Simulation summary

Q: What does r2SCAN give for gamma titanium aluminide (TiAl)?
A: The lowest optical phonon at the zone centre (negative if imaginary) is 279.9 cm⁻¹, the mean linear thermal expansion coefficient at 300 K is 8.638 10⁻⁶/K, the mean Grüneisen parameter at 300 K is 1.347, the heat capacity at constant pressure at 300 K is 45.74 J/(mol K) and the entropy at 298.15 K is 47.14 J/(mol K).
When TiAl (δ) is measured, the standard entropy is 52.3 J/(mol K) (298 K). When TiAl (L1_0, P4/mmm) is measured, the linear thermal expansion coefficient is 11 10⁻⁶/K.

Task: estimate the r2SCAN result for Zr8C5N3 [R-3m].
Answer: isochoric heat capacity (50 K) 29 J/(mol K), isochoric heat capacity (100 K) 112 J/(mol K), isochoric heat capacity (200 K) 238 J/(mol K), isochoric heat capacity (298 K) 307 J/(mol K), isochoric heat capacity (600 K) 371 J/(mol K) and isochoric heat capacity (1000 K) 389 J/(mol K)

Q: What does PET-MAD, harmonic, on a structure that the potential relaxed and DFT didn't give for La₃ScGe₃ [P2₁/c, No. 14]?
A: The ratio of the lowest phonon gap's upper edge to its lower (1 if there is no gap) by a learned potential is 1.06, the zero-point energy by a learned potential is 21.9 meV per atom and the vibrational entropy at 298 K by a learned potential is 291.9 J/(mol K).

Task: estimate the r2SCAN result for MoCr₄Ga [F-43m, No. 216].
Answer: energy above hull 293 meV/atom, cohesive energy 3.52 eV/atom, states at Fermi level 0.56 per eV per atom, unenhanced Sommerfeld coefficient 7.86 mJ/(mol K²) and density 8.19 g/cm³

Task: estimate the r2SCAN result for Sr₄TiRuO₈ [Cmmm, No. 65].
Answer: isochoric heat capacity (50 K) 55 J/(mol K), isochoric heat capacity (100 K) 141 J/(mol K), isochoric heat capacity (200 K) 242 J/(mol K), isochoric heat capacity (298 K) 288 J/(mol K), isochoric heat capacity (600 K) 330 J/(mol K) and isochoric heat capacity (1000 K) 343 J/(mol K)

Task: estimate the r2SCAN+rVV10 result for Ba5Ga2As6 [Pbam].
Answer: energy above hull 57 meV/atom, cohesive energy 3.85 eV/atom, states at Fermi level 0.05 per eV per atom, unenhanced Sommerfeld coefficient 1.4 mJ/(mol K²) and density 5.29 g/cm³

Q: What does r2SCAN give for Cs₂CdF₅ [P4/mmm, No. 123]?
A: The energy above hull is 33 meV/atom, the cohesive energy is 3.30 eV/atom, the states at Fermi level is 0.34 per eV per atom, the unenhanced Sommerfeld coefficient is 6.32 mJ/(mol K²) and the density is 4.27 g/cm³.

Q: What does r2SCAN give for La₄Ge₃ [I-43d, No. 220]?
A: The energy above hull is 0.0 meV/atom, the cohesive energy is 4.88 eV/atom, the states at Fermi level is 0.03 per eV per atom, the unenhanced Sommerfeld coefficient is 0.42 mJ/(mol K²) and the density is 6.20 g/cm³.

Task: estimate the PBEsol result for GeSi3 [P-6m2].
Answer: entropy at 298.15 K 91.24 J/(mol K)

Task: estimate the PBEsol+DMFT result for NiCoS₂ [P-4m2, No. 115] (ε_[100] = +1%, uniaxial).
Answer: electronic heat capacity coefficient γ 15.484 mJ/(mol K²)

Task: estimate the PBEsol+DMFT result for the (110) surface of RuPt [P4/nmm] (3.8 Å film).
Answer: electronic heat capacity coefficient γ 8.732 mJ/(mol K²)

Task: estimate the r2SCAN+rVV10 result for amorphous Si56B29Al15 oxynitride with 30% N (remark: a learned potential made the glass; the cells have voids).
Answer: vibrational entropy at 300 K 1.48 k_B per atom and zero-point energy 112 meV/atom

Q: What does r2SCAN give for LaYRh₂B₂N₂ [P4mm, No. 99]?
A: The energy above hull is 34 meV/atom, the cohesive energy is 6.36 eV/atom, the states at Fermi level is 0.21 per eV per atom, the unenhanced Sommerfeld coefficient is 4.08 mJ/(mol K²) and the density is 7.49 g/cm³.

Task: estimate the r2SCAN result for Hg₂ZnO₃ [Cmc2₁, No. 36].
Answer: energy above hull 115 meV/atom, cohesive energy 2.52 eV/atom, states at Fermi level 0.02 per eV per atom, unenhanced Sommerfeld coefficient 0.30 mJ/(mol K²), density 9.26 g/cm³ and formation energy with spin-orbit coupling -0.696 eV/atom

Q: What does PBEsol give for NbPt [P4/mmm, No. 123]?
A: The lowest optical phonon at the zone centre (negative if imaginary) is 144.7 cm⁻¹, the mean linear thermal expansion coefficient at 300 K is 7.297 10⁻⁶/K, the thermal expansion coefficient across the c axis at 300 K is 7.960 10⁻⁶/K, the thermal expansion coefficient along the c axis at 300 K is 5.971 10⁻⁶/K, the mean Grüneisen parameter at 300 K is 2.228 and the heat capacity at constant pressure at 300 K is 48.98 J/(mol K).

Task: estimate the PBEsol result for CdGaSbSe [R3m, No. 160].
Answer: entropy at 298.15 K 162.00 J/(mol K)

Task: estimate the r2SCAN result for Zr₅Ti [Amm2, No. 38].
Answer: energy above hull 47 meV/atom, cohesive energy 5.48 eV/atom, states at Fermi level 0.80 per eV per atom, unenhanced Sommerfeld coefficient 11.28 mJ/(mol K²) and density 6.20 g/cm³

Task: estimate the r2SCAN result for MgPt5Ga [P4/mmm].
Answer: energy above hull 82 meV/atom, cohesive energy 5.24 eV/atom, states at Fermi level 0.81 per eV per atom, unenhanced Sommerfeld coefficient 13.30 mJ/(mol K²), density 15.96 g/cm³ and formation energy with spin-orbit coupling -0.497 eV/atom

Q: What does PBEsol+DMFT give for TiIrO₃ [R-3m, No. 166]?
A: The electronic heat capacity coefficient γ is 45.405 mJ/(mol K²).

Q: What does r2SCAN give for Ca₃Pd₄Al₄ [Immm, No. 71]?
A: The energy above hull is 46 meV/atom, the cohesive energy is 4.12 eV/atom, the states at Fermi level is 0.39 per eV per atom, the unenhanced Sommerfeld coefficient is 10.2 mJ/(mol K²) and the density is 5.09 g/cm³.

Task: estimate the r2SCAN result for Ti2Fe3Ge2 [R3m].
Answer: energy above hull 190 meV/atom, cohesive energy 4.70 eV/atom, states at Fermi level 0.23 per eV per atom, unenhanced Sommerfeld coefficient 3.71 mJ/(mol K²) and density 7.23 g/cm³

Task: estimate the r2SCAN+rVV10 result for glassy Te₀.₇₂S₀.₁₂Ge₀.₀₉In₀.₀₇ (remark: a learned potential made the glass).
Answer: vibrational entropy at 300 K 5.69 k_B per atom and zero-point energy 21.2 meV/atom

Q: What does r2SCAN+U+rVV10 give for Ag₂MnBr₆ [Pnnm, No. 58]?
A: The energy above hull is 38 meV/atom, the states at Fermi level is 0.61 per eV per atom, the unenhanced Sommerfeld coefficient is 12.87 mJ/(mol K²) and the density is 5.21 g/cm³.

Task: estimate the PBEsol+DMFT result for MgTiZn2 [Fm-3m].
Answer: electronic heat capacity coefficient γ 5.620 mJ/(mol K²)

Task: estimate the PBEsol+DMFT result for Ba₄IrRh₃Sb₄F₄ [I-42m, No. 121].
Answer: electronic heat capacity coefficient γ 18.37 mJ/(mol K²)

Q: What does r2SCAN give for Ti₅TaNb₆ [Cmmm, No. 65]?
A: The energy above hull is 77 meV/atom, the cohesive energy is 5.76 eV/atom, the states at Fermi level is 1.31 per eV per atom, the unenhanced Sommerfeld coefficient is 37.0 mJ/(mol K²), the density is 7.61 g/cm³ and the formation energy with spin-orbit coupling is 0.074 eV/atom.

Task: estimate the r2SCAN+rVV10 result for Ba₆RhI₃Br₂ [C2/m, No. 12].
Answer: energy above hull 26 meV/atom, cohesive energy 3.71 eV/atom, states at Fermi level 0.25 per eV per atom, unenhanced Sommerfeld coefficient 7.1 mJ/(mol K²), density 5.06 g/cm³ and formation energy with spin-orbit coupling -1.489 eV/atom

Q: What does PBEsol+DMFT give for NaNiO₂ (sodium nickel oxide) [P2₁/c, No. 14]?
A: The electronic heat capacity coefficient γ is 39.540 mJ/(mol K²).

Task: estimate the r2SCAN result for Na3MnRh2Se6 [C2/m].
Answer: energy above hull 33 meV/atom, cohesive energy 3.59 eV/atom, states at Fermi level 0.36 per eV per atom, unenhanced Sommerfeld coefficient 10.2 mJ/(mol K²) and density 5.37 g/cm³

Task: estimate the r2SCAN result for SrPdGa₁₁ [C2/m, No. 12].
Answer: energy above hull 132 meV/atom, cohesive energy 3.02 eV/atom, states at Fermi level 0.30 per eV per atom, unenhanced Sommerfeld coefficient 9.1 mJ/(mol K²) and density 6.54 g/cm³

Task: estimate the r2SCAN result for SrCa₃GeSi₃ [Pmm2, No. 25].
Answer: energy above hull 19 meV/atom, cohesive energy 3.86 eV/atom, states at Fermi level 0.35 per eV per atom, unenhanced Sommerfeld coefficient 6.64 mJ/(mol K²) and density 3.03 g/cm³

Q: What does r2SCAN give for Pd₃AuSn₂ [Pmc2₁, No. 26]?
A: The energy above hull is 60 meV/atom, the cohesive energy is 4.08 eV/atom, the states at Fermi level is 0.31 per eV per atom, the unenhanced Sommerfeld coefficient is 4.38 mJ/(mol K²), the density is 11.95 g/cm³ and the formation energy with spin-orbit coupling is -0.367 eV/atom.